ZrRu3B (space group Pm-3m) was studied in rev-vdW-DF2 (remark: without LO-TO splitting), where its maximum zone-center phonon frequency (no LO-TO splitting) equals 637 1/cm. Ru<sub>2</sub>O<sub>2</sub>F<sub>3</sub> (space group C2/c) was studied in DFT (r2SCAN), where its formation energy per atom equals -1.6 eV atom⁻¹.